Computed values

triclinic Hg3Te7Zn4 [No. 1], boron dopant on a zinc site (site 2 of 4), 1 of 8 replaced; BLYP (remark: doubtful: it includes the strain energy of another functional's geometry); substitution energy: 3.13 eV
AuMnS2 [C2/c], on the lattice of AuCoS2; GGA-PBEsol; mean distance to the nearest neighbour: 2.264 Å; mean distance from the Mn site to its 6 nearest neighbours: 2.269 Å
CrF6Ge2 [C2/c]; r²SCAN+U+rVV10; formation energy: -2.28 eV per atom
AlBa3F9 [Pnma]; r²SCAN; gap slope with pressure: 86.7 meV/GPa; computed gap slope with log volume: -4.75 eV; computed least direct gap slope with log volume: -4.75 eV; hydrostatic bulk modulus: 54.8 GPa
Cl2O6Pb2PdSe2 [P21/c]; r²SCAN; electronic permittivity: 4.43; ionic permittivity: 9.66; refractive index: 2.10; birefringence: 0.049; reflectance below the gap: 0.127; electronic polarisability: 30.6 Å³ per formula unit
La3SbTe2 [C2/c]; r²SCAN+rVV10; elastic constant (C44): 51.3 GPa; elastic constant (C55): 50.7 GPa; elastic constant (C66): 33.6 GPa; elastic constant (C15): -24.0 GPa; elastic constant (C25): 24.6 GPa; elastic constant (C35): 0.3 GPa
BiIn2O5 [C2/c]; PBEsol+D3(BJ) (remark: doubtful: the cell's symmetry or starting geometry may have kept it from a lower structure); density of states within about 0.4 eV of the Fermi level: 0.261 states/eV per atom
AgScSrTe3 [P21/m], p-type transport; r²SCAN + spin-orbit coupling (remark: The undoped crystal's own electrons and holes change the coefficient by 10 μV/K or more up to 10¹⁸ per cm³ at 600 K and up to 10¹⁹ at 900 K, and the second set's often at heavier doping and lower temperature too. Those values hang on the gap, and on giving electrons and holes the same relaxation time. r2SCAN usually makes a gap too narrow. HSE06 gives these bands a gap of 0.81 eV); highest power factor over relaxation time (300 K): 3.4 ×10¹⁰ W/(m K² s); highest power factor over relaxation time (600 K): 11 ×10¹⁰ W/(m K² s); highest power factor over relaxation time (900 K): 20 ×10¹⁰ W/(m K² s)
AlNbO4 [Pbcn], electron transport; r²SCAN + spin-orbit coupling; highest power factor over relaxation time (300 K): 13 ×10¹⁰ W/(m K² s); highest power factor over relaxation time (600 K): 25 ×10¹⁰ W/(m K² s); highest power factor over relaxation time (900 K): 32 ×10¹⁰ W/(m K² s)
rhombohedral Al2O3 (01-12) covered by BaBr2 (100), lattice match 2; r²SCAN+rVV10; work of separation: 0.614 J/m²; shortest distance across: 2.49 Å; interface dipole: 0.0734 eV
MgNSc3 [Pm-3m], partner: Mg(0001); r²SCAN+rVV10; work of adhesion to Mg(0001) by r2SCAN+rVV10: 2.26 J/m²; wetting ratio with Mg(0001) by r2SCAN+rVV10: 1.60
AlSiP3 [Pnma], O on P's site, site 4c at 0.11 0.25 0.09; HSE06; transition level above valence band (+1/0): 0.86 eV; transition level below conduction band (+1/0): 0.01 eV